Computed values

formula, symmetry, system, method, remark, result
zirconium sulfide ZrS₃, P2₁/m, -, GFN1-xTB (tight binding), doubtful: it relaxed to a cell whose proportions differ from the given one's by over 8%, lowest optical phonon at the zone centre (negative if imaginary) 78.48 cm⁻¹
ScSiTe₃(0001) surface, P3̄1m, "top layer 3 Te, then Si, from the bulk band edges", r2SCAN+rVV10, -, surface ionization energy 5.65 eV
AgAu4Sn, C2/m, -, r2SCAN, -, states at the Fermi level per eV per atom of its element (Ag 4d) 0.045; states at the Fermi level per eV per atom of its element (Au 5d) 0.064; states at the Fermi level per eV per atom of its element (Sn 5s) 0.065; states at the Fermi level per eV per atom of its element (Sn 5p) 0.36
terbium nickel carbide Tb₂Ni₅C₃, P4/mbm, -, r2SCAN, -, permittivity at 633 nm (ε1) -3.0; permittivity at 633 nm (ε2) 14
Mg-Rh-Zn compound Mg₄RhZn, P4/mmm, -, SevenNet-l3i5 (machine-learned potential), -, formation energy -0.24 eV per atom
Ag-Zn-Ga compound Ag₂Zn₅Ga₅, C2/m, -, r2SCAN, -, calculated band gap 0.00 eV
BaMgZn2Al, I-4m2, -, r2SCAN, -, "electrons per atom (filled shells, Ba 5p) 6.0; band centre from the Fermi level (filled shells, Ba 5p) -13.52 eV; electrons per atom (filled shells, Zn 3d) 10; band centre from the Fermi level (filled shells, Zn 3d) -7.27 eV; electrons per atom (filled shells, Al 3p) 3.4; band centre from the Fermi level (filled shells, Al 3p) -1.95 eV"
yttrium indium selenide YInSe₂, R3̄m, -, WC, -, electron effective mass 0.64 electron masses
iron aluminum silicide Fe₃Al₂Si, P3̄m1, "point defect In_Si, 1 out of 9", r2SCAN, doubtful, lattice constant a 4.026 Å; lattice constant c 4.938 Å; mean distance from the doped site to its 8 nearest neighbours 2.638 Å; change in volume per atom 4.933 %
calcium lanthanum cobalt oxide CaLa₂CoO₆, P2₁/c, -, r2SCAN+U shifted to the HSE06 gap, -, onset of direct absorption at 1 per μm 3.21 eV; calculated onset above band gap 0.11 eV; onset of direct absorption at 10 per μm 3.49 eV; direct absorption at 589 nm 0.00 per μm; efficiency of an ideal solar cell 0.5 μm thick by direct absorption 2.6 %
magnesium vanadium sulfide MgV₄S₈, F4̄3m, 600 K, r2SCAN, -, frequency below which heat is carried in 100 nm grains (50%) 71 cm-1; frequency below which heat is carried in 100 nm grains (90%) 115 cm-1
Y2CoPt, P4/mmm, on the lattice of Y2CoNi, PBEsol, -, bulk modulus 131 GPa
hafnium boride HfB₁₂, Fm3̄m, -, G0W0 from HSE06 with spin-orbit coupling, -, inversion energy by G0W0 (negative if inverted) -0.53 eV; margin of the class by G0W0 0.53 eV
BaSr15, P4/mmm, -, r2SCAN+D3(BJ)-ATM+SOC, -, density of states within about 0.4 eV of the Fermi level 1.250 states/eV per atom
Au-Zn compound Au₆Zn, P4/mmm, -, r2SCAN, -, field gradient Vzz (Zn) -0.66 ×10²¹ V/m²; field gradient's asymmetry (Zn) 0.00; quadrupole coupling size (Zn) 1.95 MHz; highest NQR line (Zn) 0.586 MHz
Ta-Nb-Ni compound TaNb₃Ni₈, P3m1, (101̄0)-plane biaxial strain: +0.5%, PBEsol, -, "density of states within about 0.4 eV of the Fermi level 1.317 states/eV per atom; energy relative to the unstrained cell 0.703 meV/atom; mean in-plane stress, positive in tension 1.968 GPa"
tantalum sulfide TaS, I4₁md, -, HSE03, -, lowest optical phonon at the zone centre (negative if imaginary) 115.2 cm⁻¹
Sr3Sc4O9, R3, -, r2SCAN, -, mean Bader charge (Sr) 1.59 e; mean Bader charge (Sc) 2.05 e; mean Bader charge (O) -1.44 e
Ba-Pd-Pt-Bi compound BaPdPtBi₂, P2₁/m, -, r2SCAN+rVV10, -, field gradient Vzz (Ba) 2.44 ×10²¹ V/m²; quadrupole coupling size (Ba) 14.0 MHz; highest NQR line (Ba) 7.01 MHz; field gradient Vzz (Pd) -2.43 ×10²¹ V/m²; field gradient's asymmetry (Pd) 0.95
Hf-Rh-Ni-Cu compound HfRhNiCu, Pmmm, (001)-plane biaxial strain: +0.8%, PET-OMat-S (machine-learned potential), -, "energy relative to the unstrained cell 1.598 meV/atom; mean in-plane stress, positive in tension 2.330 GPa"
silver copper oxide Ag₂Cu₂O₃, I4₁/amd, -, PBEsol, doubtful, density of states within about 0.4 eV of the Fermi level 0.422 states/eV per atom; largest spin moment on one atom 0.146 μB
sodium calcium silicide Na₃CaSi₈, P3̄m1, -, r2SCAN, -, density 2.12 g/cm³; energy above competing phases 78 meV/atom; cohesive energy 3.62 eV/atom; states at Fermi level 0.44 per eV per atom
Zr2IrPt, Pmc21, -, r2SCAN, -, mean Bader basin volume (Zr) 13.3 Å³; mean Bader basin volume (Ir) 24.4 Å³; mean Bader basin volume (Pt) 24.1 Å³
Sc-Ir-Pd-Al compound Sc₂IrPdAl₄, Amm2, -, r2SCAN, -, resistivity times mean free path along worst axis 17.9 ×10⁻¹⁶ Ω m²